DFT results

With r²SCAN+rVV10, we obtain for La₃Te₂S (101̄3) (P3̄m1) a surface energy per unit area of 0.8 J m⁻².
Calculations on Cs₄Ti₃SiB₄O₁₆ (112) (I4̄2m) with DFT (r2SCAN) yield a surface energy per unit area of 0.4 J m⁻².
With r²SCAN+rVV10, we obtain for SrPdSb₂ (131) (Cmcm) (terminated by Pd over Sb) a surface energy per unit area of 0.7 J m⁻².
With DFT (r2SCAN), we obtain for C40 titanium disilicide (213̄0) (P6₂22) a surface energy per unit area of 1.9 J m⁻².